Zr4C3Sb (P63/mmc)
functional: r2SCAN
occupied Sb 5p band centre relative to EF: -3.68 eV